Formula	Symmetry	Theory	Cell volume per atom [Å³ per atom]
Sn3Te2S10	C2/m	r2SCAN+rVV10	23.8